r²SCAN predicts that CsUTeO6 (space group Imma) has a m_e* of 1.50 m_e.
r2SCAN+rVV10 gives C6H5Ag2BrO5S (space group P21/c) a m_e* of 9.00 m_e.
r2SCAN+rVV10 predicts that Br6Li2NaTl3 (space group C2/m) has a m_e* of 0.51 m_e.
r²SCAN predicts that GdLaO8V2 (space group I-4m2) has a m_e* of 1.20 m_e.
r²SCAN predicts that ordered Cd0.75Hg0.25Te (space group Fmm2) has a m_e* of 0.06 m_e.
rVV10 predicts that CS2 (carbon disulfide) (space group P4_2/mnm) (remark: doubtful) has a m_e* of 1.04 m_e.
rVV10 gives H2Sb2ZrO6 (space group P-3m1) (remark: doubtful: it relaxed to a cell whose proportions differ from the given one's by over 8%) a m_e* of 0.64 m_e.
r2SCAN+U+rVV10 predicts that CdI2-type cobalt dioxide has a m_e* of 4.20 m_e.